[PBE0] bixbyite In2O3 (Ia-3), interstitial F next to interstitial F (remark: F_i–F_i(0) can rearrange into a lower defect; F_i–F_i can rearrange into a lower defect; F_i can rearrange into a lower defect): binding energy (positive if they attract) (F_i(0) + F_i(0) → F_i–F_i(0)) = 0.12 eV
[HSE06] HfO2 (hafnium oxide) (Pca2_1), Mg replacing Hf next to Sr replacing Hf (remark: the host may rearrange around Mg_Hf–Sr_Hf(0); the host may rearrange around Mg_Hf(0)): binding energy (positive if they attract) (between neutral defects) = 1.86 eV
[HSE06] 4H-SiC (P63mc), B on Si's site next to C on Si's site: binding energy (positive if they attract) (Fermi level at the valence band's top) = 0.84 eV, binding energy (positive if they attract) (Fermi level at mid-gap) = -0.05 eV, binding energy (positive if they attract) (Fermi level at the conduction band's bottom) = -0.05 eV, binding energy (positive if they attract) (between neutral defects) = 0.49 eV
[r²SCAN] ZB GaAs, S replacing As next to an As vacancy (remark: the host may rearrange around S_As–v_As(0); S_As–v_As can rearrange into a lower defect; v_As can rearrange into a lower defect): binding energy (positive if they attract) (S_As(+1) + v_As(-1) → S_As–v_As(0)) = 0.56 eV
[HSE06] sapphire (Al2O3), Ga replacing Al next to N replacing O (remark: some electrons of Ga_Al(-2) may be the host's own): binding energy (positive if they attract) (Fermi level at the conduction band's bottom) = -0.89 eV
[HSE06] diamond-cubic Ge (Fd-3m), As on Ge's site next to Si on Ge's site: binding energy (positive if they attract) (Fermi level at the valence band's top) = -0.01 eV, binding energy (positive if they attract) (Fermi level at mid-gap) = -0.01 eV, binding energy (positive if they attract) (Fermi level at the conduction band's bottom) = -0.01 eV, binding energy (positive if they attract) (between neutral defects) = -0.01 eV
[r²SCAN] zircon-type HfSiO4, Si antisite on the Hf site next to an O vacancy: binding energy (positive if they attract) (Si_Hf(0) + v_O(+2) → Si_Hf–v_O(+2)) = 1.28 eV, binding energy (positive if they attract) (Si_Hf(0) + v_O(0) → Si_Hf–v_O(0)) = 0.42 eV, binding energy (positive if they attract) (Si_Hf(-1) + v_O(0) → Si_Hf–v_O(-1)) = 0.80 eV, binding energy (positive if they attract) (Si_Hf(-2) + v_O(0) → Si_Hf–v_O(-2)) = 1.05 eV
[HSE06] InGaZnO4 (P2/m), Li on Zn's site next to a vacancy of In, an ordered alloy (remark: the host may rearrange around Li_Zn–v_In(-1); Li_Zn–v_In can rearrange into a lower defect): binding energy (positive if they attract) (Fermi level at mid-gap) = 0.26 eV
[r²SCAN] monoclinic ZrO2 (P21/c), Al on Zr's site next to Sr on Zr's site (remark: the host may rearrange around Al_Zr–Sr_Zr(-1); the host may rearrange around Sr_Zr(0)): binding energy (positive if they attract) (Al_Zr(-1) + Sr_Zr(0) → Al_Zr–Sr_Zr(-1)) = 1.62 eV
[r²SCAN] beta-Ga2O3 (C2/m), Be replacing Ga next to the Ga self-interstitial (remark: Be_Ga–Ga_i(+2) has rearranged away from the named sites): binding energy (positive if they attract) (Be_Ga(-1) + Ga_i(+3) → Be_Ga–Ga_i(+2)) = 2.98 eV
[HSE06] wurtzite GaN (P6_3mc), C replacing N next to Fe replacing Ga: binding energy (positive if they attract) (Fermi level at mid-gap) = 0.02 eV, binding energy (positive if they attract) (Fermi level at the conduction band's bottom) = -0.47 eV, binding energy (positive if they attract) (between neutral defects) = 0.83 eV
[HSE06] rutile GeO2 (P42/mnm), N on O's site next to a vacancy of O (remark: N_O–v_O(+4) may not be converged; N_O(+5) can rearrange into a lower defect; N_O(+5) may not be converged; the host may rearrange around N_O(+5)): binding energy (positive if they attract) (Fermi level at the valence band's top) = -1.03 eV
[HSE06] Si-I, substitutional Sb dopant next to the Si self-interstitial (remark: the host may rearrange around Sb_Si–Si_i(-1)): binding energy (positive if they attract) (Fermi level at the conduction band's bottom) = 0.59 eV
[HSE06] α-quartz SiO2 (P3_221), C replacing Si next to the F interstitial (remark: C_Si–F_i(+1) can rearrange into a lower defect; C_Si–F_i can rearrange into a lower defect; F_i(+1) can rearrange into a lower defect; F_i can rearrange into a lower defect): binding energy (positive if they attract) (C_Si(0) + F_i(+1) → C_Si–F_i(+1)) = 1.86 eV
[r²SCAN] ZrSiO4 (I4_1/amd), P replacing Si next to an O vacancy: binding energy (positive if they attract) (P_Si(+1) + v_O(+2) → P_Si–v_O(+3)) = -0.85 eV, binding energy (positive if they attract) (P_Si(+1) + v_O(0) → P_Si–v_O(+1)) = 1.07 eV, binding energy (positive if they attract) (P_Si(+1) + v_O(-1) → P_Si–v_O(0)) = 1.57 eV, binding energy (positive if they attract) (P_Si(-1) + v_O(0) → P_Si–v_O(-1)) = 1.31 eV, binding energy (positive if they attract) (P_Si(-1) + v_O(-2) → P_Si–v_O(-3)) = 1.90 eV
[PBE0] cubic Sc2O3, N replacing O next to an O vacancy (remark: N_O–v_O(+6) may not be converged): binding energy (positive if they attract) (N_O(+4) + v_O(+2) → N_O–v_O(+6)) = -1.53 eV